We ran DFT-r2SCAN on V4CP2(11-20) in P-62m (terminated by 2 P, with 2 V beneath) and found that its E_vac − EF is 4.18 eV. We ran DFT-r2SCAN on ZrRhSn(0001) in P-62c (terminated by a half-occupied layer of Rh, with Zr3Rh beneath) and found that its E_vac − EF is 3.67 eV. When Zr13S24(113) in P-1 (Zr6S12-terminated, with Zr7S12 beneath) is calculated with DFT-r2SCAN, the E_vac − EF is 4.51 eV. We ran DFT-r2SCAN on Sr2Au3Si(001) in Pmm2 (terminated by a half-occupied layer of Sr, with Au beneath) and found that its E_vac − EF is 2.18 eV.